{"compound": "Pa2Se4I", "space_group": "Ima2", "method": "r2SCAN+rVV10", "volume magnetization μ0M [T]": 0.057, "DOS spin polarization at EF [%]": 100}